Calculated properties

1. Pd12PtAu3 (P4/mmm, no. 123): r²SCAN local magnetic moment on Pt 0.55 Bohr magnetons
2. LaTi0.5Co0.5O3 (Pnma), random alloy: r2SCAN+U average nearest-neighbor distance d(Ti–O) 1.97 Å, average nearest-neighbor distance d(Co–O) 2.09 Å
3. non-crystalline Al0.8Mg0.15Si0.05O1.45: r2SCAN+rVV10 (remark: a learned potential made the glass; this method failed its lab check; its conductivities tend to be low) Allen-Feldman thermal conductivity at 600 K 1.81 W/(m·K)
4. Zr2TiCu2In3 (Amm2, no. 38): optB86b-vdW magnetic moment per atom 0.05 μ_B/atom
5. Fe4PdPt4 (I4/mmm, no. 139): HSE calculated energy band gap 0.00 eV
6. Sr4SbPBr2 (P2/m, no. 10): r2SCAN+rVV10 formation energy per atom -1.75 eV/atom
7. KNaS (Pnma), K vacancy: r2SCAN with HSE06 band edges (remark: further charges may be stable) E_ZPL (electron capture, initial charge 0) 2.68 eV, dFC (electron capture, initial charge state 0) 0.63 eV, mean phonon energy of the q → q − 1 electron-capture transition with q = 0 25 meV, lower bound on the electron–phonon coupling strength (Huang–Rhys S) for electron capture at defect charge 0 25.1, classical nonradiative multiphonon (NMP) barrier for electron capture in charge state 0 1.68 eV, peak photon energy emitted if electron capture by the 0 charge state is radiative 2.06 eV
8. RhPd2Ga8 (C2/m): r²SCAN mean Bader charge on rhodium atoms -0.96 e, mean Bader charge on palladium atoms -0.67 e, mean Bader charge on gallium atoms 0.29 e
9. Zn3BeSe4 (P-43m, no. 215): HSE position of the strongest Raman peak above 50 cm⁻¹ (HSE06) 99 cm^-1, HSE06 differential Raman cross section per unit volume of the most intense peak above 50 cm⁻¹ 259.9 10⁻⁹ per cm and steradian, total Raman dS/dΩ (HSE06, non-LO modes with ω > 50 cm⁻¹) 464.3 10⁻⁹ per cm and steradian, fraction of the total integrated Raman intensity in the strongest peak (HSE06) 56 %, highest Γ-point phonon frequency without LO–TO splitting (HSE06) 454 cm^-1
10. ScCrPt6 (P4/mmm): r²SCAN bulk modulus 225 GPa
11. LaYFe2Ge2Si4 (Amm2, no. 38): r²SCAN (remark: without LO-TO splitting) maximum zone-center phonon frequency (no LO-TO splitting) 415 cm^-1
12. BaSb2O6 (P-31m), (0001) surface, ending in half a plane of Ba over 3 O, from the bulk band edges: r²SCAN E_vac − E_VBM 4.85 eV